DFT results

Task: estimate the r2SCAN meta-GGA result for Si7Ge2Sn5 (Cm).
Answer: computed ε(lowest unoccupied) − ε(highest occupied) 0.050 eV

Q: What does r2SCAN meta-GGA give for I_Se (3-fold site) in Na2TaVSe4 (No. 187) (sublattice concentration 1/16)?
A: The computed ε(lowest unoccupied) − ε(highest occupied) is 0.000 eV and the computed width of the largest electronic gap close to EF is 0.253 eV.

Q: What does optPBE-vdW give for Co_Zr in zirconium trisulphide (No. 11) (sublattice concentration 1/8)?
A: The computed ε(lowest unoccupied) − ε(highest occupied) is 0.018 eV.

Q: What does DFT (PBEsol) give for a neutral Si vacancy (site 7 of 10) in SnSi10C (Pm) (48-atom cell)?
A: The computed ε(lowest unoccupied) − ε(highest occupied) is 0.000 eV.

Q: What does HSE06 hybrid DFT give for Cu_i^{0} in barium hexafluorostannate (No. 225) (calculated in a cell of 32 atoms)?
A: The computed ε(lowest unoccupied) − ε(highest occupied) is 1.468 eV, the net spin magnetic moment per cell is 1 Bohr magnetons and the maximum local spin moment is 0.306 Bohr magnetons.

Task: estimate the HSE06 hybrid DFT result for Pb_In (next to 2 P and 2 Te) in AgIn3P2Te2 (No. 115) (sublattice concentration 1/12).
Answer: computed ε(lowest unoccupied) − ε(highest occupied) 0.000 eV

Task: estimate the HSE06 hybrid DFT result for Cl_N in γ-trigermanium tetranitride (doped with 6.25% chlorine).
Answer: computed ε(lowest unoccupied) − ε(highest occupied) 0.716 eV

Task: estimate the DFT (PBEsol) result for P_Se (site 1 of 3) in CdHgSeTe (No. 156) (sublattice concentration 1/9).
Answer: computed ε(lowest unoccupied) − ε(highest occupied) 0.000 eV